Task: estimate the LDA result for HfPt5P (P4/mmm, #123).
Answer: R(58.4 nm) from TDDFT 19.4 %, R(30.4 nm) from TDDFT 3.46 %, TDDFT absorption depth at 58.4 nm 5.8 nm and TDDFT absorption depth at 30.4 nm 8.7 nm